Computed values

TaCoNiGa [P42/mmc] by HSE06 → DOS within ~0.4 eV of E_F 0.215 states/eV per atom, spin polarisation in the vicinity of the Fermi level 16.29 %, largest local spin magnetic moment μ_spin 1.625 μB
ordered ZrSe0.5S0.5 [No. 164] by r2SCAN+rVV10 → DOS within ~0.4 eV of E_F 0.385 states/eV per atom
PdFe3B2 [No. 42] by BEEF-vdW → DOS within ~0.4 eV of E_F 0.604 states/eV per atom, spin polarisation in the vicinity of the Fermi level -36.39 %, largest local spin magnetic moment μ_spin 2.385 μB
TiCo2Ga [Fm-3m], Cu substituting for Co, 1 in 16 by PBEsol → DOS within ~0.4 eV of E_F 0.595 states/eV per atom, spin polarisation in the vicinity of the Fermi level 25.89 %, net spin magnetisation per cell 6.185 μB, largest local spin magnetic moment μ_spin 0.740 μB
CoIrMo2 [No. 123] by PBEsol → DOS within ~0.4 eV of E_F 0.709 states/eV per atom
PbCo6Fe5 [No. 71] by r2SCAN → DOS within ~0.4 eV of E_F 0.367 states/eV per atom, spin polarisation in the vicinity of the Fermi level -25.34 %, largest local spin magnetic moment μ_spin 3.179 μB
ScNi2Au [P4/mmm], neutral Sc-on-Au antisite, 32-atom cell by r2SCAN+rVV10 → DOS within ~0.4 eV of E_F 0.335 states/eV per atom
AuZr4As [No. 124] by PBEsol → DOS within ~0.4 eV of E_F 0.790 states/eV per atom
Ga6Cu6Y [No. 12] by r2SCAN → DOS within ~0.4 eV of E_F 0.241 states/eV per atom
ordered PdNi2Zn0.5Cd2.5 [No. 139] by PBEsol → DOS within ~0.4 eV of E_F 0.416 states/eV per atom
PdNi [Cmcm], spins alternating (100) planes by PBEsol → DOS within ~0.4 eV of E_F 1.889 states/eV per atom, largest local spin magnetic moment μ_spin 0.701 μB, energy with respect to the ferromagnetically initialized state 41.88 meV per Ni atom
rutile WO2, point defect S_O, 25% S by HSEsol → DOS within ~0.4 eV of E_F 0.212 states/eV per atom
NbTi5C2N4 [No. 38] by r2SCAN+SOC → DOS within ~0.4 eV of E_F 0.425 states/eV per atom
CuAg2BaF8 [No. 82], at 15 GPa by r2SCAN → DOS within ~0.4 eV of E_F 0.248 states/eV per atom, spin polarisation in the vicinity of the Fermi level 20.51 %, largest local spin magnetic moment μ_spin 0.699 μB
Co3Si [P63/mmc], Ti substituting for Si, 1 in 6 by mBEEF → DOS within ~0.4 eV of E_F 0.869 states/eV per atom
Al6AuBa [No. 123] by r2SCAN → DOS within ~0.4 eV of E_F 0.243 states/eV per atom
InGa5NPBi4 [No. 25], on the lattice of InGa5NPSb4 by r2SCAN → DOS within ~0.4 eV of E_F 0.098 states/eV per atom
BaLaRu2Ge2 [P4mm] by OFR2 → DOS within ~0.4 eV of E_F 0.649 states/eV per atom
NiFeCaSi2 [No. 119] by r2SCAN+rVV10 → DOS within ~0.4 eV of E_F 0.483 states/eV per atom
CoRhMnGe [No. 216] by MS1 → DOS within ~0.4 eV of E_F 0.311 states/eV per atom, spin polarisation in the vicinity of the Fermi level 76.12 %, largest local spin magnetic moment μ_spin 3.489 μB
Zr8Ge2C3N3 [No. 164], neutral point defect v_Ge, 48-atom cell by HSE06 → DOS within ~0.4 eV of E_F 0.270 states/eV per atom
Hf4ZrS9Te [P3m1], -1.5% uniaxial strain along [11-20] by HSE06+D3(BJ) → DOS within ~0.4 eV of E_F 0.141 states/eV per atom, energy relative to the unstrained structure 2.042 meV atom⁻¹, uniaxial stress (tension positive) -1.950 GPa
Bi2La3Te [No. 164], neutral point defect Te_i, 24-atom cell by PBEsol → DOS within ~0.4 eV of E_F 0.425 states/eV per atom
Al3Pt12Nb [No. 123] by HISS → DOS within ~0.4 eV of E_F 0.342 states/eV per atom
Ru2NbZr [No. 123], neutral point defect Ru_Zr, 32-atom cell by PBEsol → DOS within ~0.4 eV of E_F 0.727 states/eV per atom
ZnAgPd2 [No. 225] by HSE06 → DOS within ~0.4 eV of E_F 0.176 states/eV per atom
L12 Pt3V, point defect Ta_Pt, 1 in 24 by MS1 → DOS within ~0.4 eV of E_F 0.822 states/eV per atom, spin polarisation in the vicinity of the Fermi level 48.37 %, net spin magnetisation per cell 13.88 μB, largest local spin magnetic moment μ_spin 1.707 μB
UAsTe [No. 129] by rVV10 → DOS within ~0.4 eV of E_F 1.590 states/eV per atom, spin polarisation in the vicinity of the Fermi level 80.28 %, largest local spin magnetic moment μ_spin 2.098 μB [measured: UAsTe (I4/mmm): ordered moment = 1.29 μB (for U, neutron diffraction)]
ordered Sn0.4375Si0.5625 [No. 160] by SG4 → DOS within ~0.4 eV of E_F 0.163 states/eV per atom
ZrNbCAs [P-3m1], +2.4% biaxial strain in the (10-10) plane, other dimensions held by PBEsol → DOS within ~0.4 eV of E_F 0.402 states/eV per atom, energy relative to the unstrained structure 22.16 meV atom⁻¹, average in-plane stress (tensile positive) 9.570 GPa
Al8Ni2PtIrAg4 [No. 42] by PBEsol → DOS within ~0.4 eV of E_F 0.309 states/eV per atom
L12-ordered PtFe3 by BEEF-vdW → DOS within ~0.4 eV of E_F 1.082 states/eV per atom, spin polarisation in the vicinity of the Fermi level -62.22 %, largest local spin magnetic moment μ_spin 2.752 μB [measured: ordered moment = 2.7 μB (Cu3Au type, for Fe, 4.2 K, atomically ordered)]